Calculated properties

| Crystal | Symmetry | Theory | Remark | Excess enthalpy over a mechanical mixture of Ama2 Ca₂SiS₄ and Ama2 Ca₂SiSe₄ [meV atom⁻¹] |
|---|---|---|---|---|
| Ca4Si2Se7S | Pm | r²SCANh | doubtful: it includes the strain energy of another functional's geometry | -7.294 |